crystal & space group & system & functional & remark & result & experiment \\
\hline
antiperovskite AlSc$_3$C & Pm$\bar{3}$m, no. 221 & - & DFT (r2SCAN) & - & ρ 3.16 g cm⁻³; decomposition energy (negative if stable) -145 meV atom⁻¹; atomization energy per atom 5.35 eV/atom; DOS at the Fermi level 0.09 per eV per atom & - \\
Ti$_2$WZrC$_4$ & I$\bar{4}$m2, no. 119 & - & DFT (PBEsol) & without LO-TO splitting & highest-frequency Γ mode without LO–TO splitting 696 cm^-1 & - \\
PbF2 & P63mc & - & DFT (PBEsol) & - & ρ 8.05 g cm⁻³ & PbF2 (phase not stated): density 8.445 g/cm³ (298 K) \\
Zn$_2$CdO$_3$(010) surface & Imm2, no. 44 & 15.3 Å thick layer & DFT (PBE) & - & surface energy γ 0.82 J m⁻² & - \\
AlScN$_2$ & R$\bar{3}$m, no. 166 & -1.6% equibiaxial strain in (0001) & hybrid DFT (HSE06) & - & theoretical energy gap 1.91 eV & - \\
Li2MnSiO4 & Cmc21 & - & r²SCAN+U & - & maximum local magnetic moment 4.05 μB; magnetisation μ$_{0M}$ 0.00 T; energy change from FM to the most stable non-FM ordering -1.8 meV per magnetic atom & - \\
RbGeBr$_3$ (rubidium germanium bromide) & R3m, no. 160 & - & hybrid DFT (HSE06) & - & theoretical smallest direct band-gap energy E$_g$,dir 1.26 eV & - \\
SrTe$_3$ & Cmcm, no. 63 & - & r²SCAN+rVV10 & - & net magnetic moment μ 0.00 μB per atom & - \\
Cs$_2$WO$_4$ (cesium tungstate) & Pnma, no. 62 & - & DFT (r2SCAN) & - & ε$_{inf}$ 2.66; frequency of the lowest Γ-point optical mode 15 cm^-1; maximum zone-center phonon frequency with LO-TO splitting 938 cm^-1 & - \\
Co$_2$Ba$_3$Si$_2$F$_4$ & I4/mmm, no. 139 & non-spin-polarized & DFT (r2SCAN) & - & formation energy -2.39 eV/atom & - \\
MoWB$_2$ & I4$_1$md, no. 109 & - & DFT (PBE) & - & ρ 11.99 g cm⁻³; decomposition energy (negative if stable) -7 meV atom⁻¹; atomization energy per atom 7.25 eV/atom; DOS at the Fermi level 0.32 per eV per atom & - \\
Ag2PdBr6 & P-31m & - & r²SCAN+rVV10 & - & formation energy -0.35 eV/atom & - \\